Q: What does r2SCAN+U give for Ac$_{2}$MnNiO$_{6}$ [R$\bar{3}$]?
A: The energy difference ΔE = E(AFM) − E(FM) with both states in the same structure is 46.5 meV per magnetic atom, the change in E$_{AFM}$ − E$_{FM}$ per 1% volume expansion is -1.13 meV per magnetic atom, the volume expansion with ferromagnetically aligned spins relative to antiferromagnetically aligned spins is -0.17 % and the ratio of magnetic moment magnitudes, parallel to antiparallel spin order is 1.02.